Calculated properties

compound; symmetry; functional; photon energy at which the direct absorption coefficient reaches 1 μm⁻¹ [eV]; computed offset of the absorption onset above the band gap [eV]; photon energy at which the direct absorption coefficient reaches 10 μm⁻¹ [eV]; absorption coefficient at 589 nm from direct transitions [per μm]; limiting efficiency of a 0.5-micrometre-thick solar cell based on the direct absorption spectrum [%]
Na2Ag2NiCl6; C2/m, monoclinic; r²SCAN+U+rVV10 shifted to the HSE06 gap; 3.63; 0.05; 3.85; 0.00; 0.8
SrPb2O2Cl2; C2/m, monoclinic; r²SCAN+rVV10 shifted to the HSE06 gap; 3.51; 0.13; 4.64; 0.00; 1.2
Li2AmF6; P-31m; r²SCAN shifted to the HSE06 gap; 3.41; 0.11; 3.44; 0.00; 0.7
C18H18GeSn; P-1, triclinic; r²SCAN+rVV10 shifted to the HSE06 gap; 4.99; 0.04; 5.15; 0.00; 0.0